Q: What does r²SCAN+rVV10 give for FrReCl6 (C2/c)?
A: The E_hull is 0.0 meV per atom, the electronic DOS g(EF) is 0.43 per eV per atom, the band-structure Sommerfeld coefficient γ_band is 8.16 mJ/(mol K²), the density ρ is 4.62 g/cc and the formation energy per atom including spin-orbit coupling is -1.299 eV per atom.

Q: What does r²SCAN give for Pt15Zn4Sn (P4/mmm)?
A: The E_hull is 4 meV per atom, the cohesive energy per atom is 5.09 eV per atom, the electronic DOS g(EF) is 0.80 per eV per atom, the band-structure Sommerfeld coefficient γ_band is 37.6 mJ/(mol K²), the density ρ is 18.21 g/cc and the formation energy per atom including spin-orbit coupling is -0.340 eV per atom.

Q: What does r²SCAN give for ScMgRuPt (F4̄3m, no. 216)?
A: The E_hull is 70 meV per atom, the cohesive energy per atom is 5.16 eV per atom, the electronic DOS g(EF) is 0.48 per eV per atom, the band-structure Sommerfeld coefficient γ_band is 4.52 mJ/(mol K²), the density ρ is 9.53 g/cc and the formation energy per atom including spin-orbit coupling is -0.715 eV per atom.

Q: What does r²SCAN give for MgVNi₁₄ (P4/mmm, no. 123)?
A: The E_hull is 39 meV per atom, the cohesive energy per atom is 4.52 eV per atom, the electronic DOS g(EF) is 0.96 per eV per atom, the band-structure Sommerfeld coefficient γ_band is 36.2 mJ/(mol K²) and the density ρ is 8.55 g/cc.

Q: What does r²SCAN give for Ti₅Ga₂Sn₂ (P2₁/c, no. 14)?
A: The E_hull is 82 meV per atom, the cohesive energy per atom is 4.38 eV per atom, the electronic DOS g(EF) is 0.65 per eV per atom, the band-structure Sommerfeld coefficient γ_band is 13.77 mJ/(mol K²), the density ρ is 6.28 g/cc and the formation energy per atom including spin-orbit coupling is -0.420 eV per atom.

Q: What does r²SCAN+rVV10 give for ordered Hg₀.₇₅Zn₀.₂₅Te (I4̄2m, no. 121)?
A: The E_hull is 4 meV per atom, the cohesive energy per atom is 1.99 eV per atom, the electronic DOS g(EF) is 0.001 per eV per atom, the band-structure Sommerfeld coefficient γ_band is 0.006 mJ/(mol K²), the density ρ is 7.43 g/cc and the formation energy per atom including spin-orbit coupling is -0.262 eV per atom.

Q: What does r²SCAN give for ScCuAuAl (F4̄3m, no. 216)?
A: The E_hull is 48 meV per atom, the cohesive energy per atom is 4.32 eV per atom, the electronic DOS g(EF) is 0.38 per eV per atom, the band-structure Sommerfeld coefficient γ_band is 3.60 mJ/(mol K²), the density ρ is 8.55 g/cc and the formation energy per atom including spin-orbit coupling is -0.604 eV per atom.

Q: What does r²SCAN+U give for Sr₄FeSnO₈ (P4/mmm, no. 123)?
A: The E_hull is 17 meV per atom, the electronic DOS g(EF) is 0.04 per eV per atom, the band-structure Sommerfeld coefficient γ_band is 1.4 mJ/(mol K²), the density ρ is 5.50 g/cc and the formation energy per atom including spin-orbit coupling is -2.603 eV per atom.

Task: estimate the r²SCAN result for LaYCoCu (Amm2, no. 38).
Answer: E_hull 100 meV per atom, cohesive energy per atom 4.23 eV per atom, electronic DOS g(EF) 0.61 per eV per atom, band-structure Sommerfeld coefficient γ_band 5.76 mJ/(mol K²) and density ρ 6.44 g/cc

Q: What does r²SCAN give for SrNiPtSi₂ (I4̄m2, no. 119)?
A: The E_hull is 102 meV per atom, the cohesive energy per atom is 5.04 eV per atom, the electronic DOS g(EF) is 0.55 per eV per atom, the band-structure Sommerfeld coefficient γ_band is 6.50 mJ/(mol K²), the density ρ is 7.52 g/cc and the formation energy per atom including spin-orbit coupling is -0.739 eV per atom.

Task: estimate the r²SCAN result for HfFe₄Ag (F4̄3m, no. 216).
Answer: E_hull 131 meV per atom, cohesive energy per atom 4.65 eV per atom, electronic DOS g(EF) 0.32 per eV per atom, band-structure Sommerfeld coefficient γ_band 4.56 mJ/(mol K²), density ρ 10.01 g/cc and formation energy per atom including spin-orbit coupling -0.003 eV per atom

Q: What does r²SCAN give for FeAl₃ (iron trialuminide) (Cmcm, no. 63)?
A: The E_hull is 58 meV per atom, the cohesive energy per atom is 4.03 eV per atom, the electronic DOS g(EF) is 0.23 per eV per atom, the band-structure Sommerfeld coefficient γ_band is 2.16 mJ/(mol K²) and the density ρ is 4.04 g/cc.
Experiment gives FeAl3 (C2/m) a density of 3.896 g/cm³.